DFT results

Ba1 Cl6 In2 Pb1 [R3, no. 146] | GGA-PBEsol | conventional cell volume (hexagonal axes): 1021 Å³ | number of formula units Z: 3